{"formula": "K2NaInBi2", "sg": "Ibam", "xc": "r2SCAN+rVV10", "E_hull [meV atom⁻¹]": 0.0, "energy of cohesion [eV per atom]": 2.30, "calculated density [g/cm³]": 4.94, "E_form (SOC) [eV per atom]": -0.511}
{"formula": "Lu2PoS2", "sg": "Immm", "xc": "r2SCAN+rVV10", "E_hull [meV atom⁻¹]": 21, "energy of cohesion [eV per atom]": 5.49, "calculated density [g/cm³]": 7.24, "E_form (SOC) [eV per atom]": -1.893}